First-principles data

Cs2Sr3Si4Te4O24 (space group R-3) by r2SCAN+rVV10 -> magnetic moment 0.00 μB per formula unit
Bi2OSe2 (space group P4/nmm) by r2SCAN+rVV10 -> magnetic moment 0.00 μB per formula unit